Calculated properties

hexagonal cadmium telluride / DFT (LDA) / cell volume V: 134.3 Å³ / number of formula units Z: 2
Ga2InCoO6 (C2/c) / r2SCAN+U / cell volume V: 461.6 Å³ / number of formula units Z: 4
WMgYNaO6 (P2_1) / r2SCAN+U / cell volume V: 228.4 Å³ / number of formula units Z: 2
hexagonal FeInO3 (P63/mmc) / HSEsol / cell volume V (10 atoms): 114.5 Å³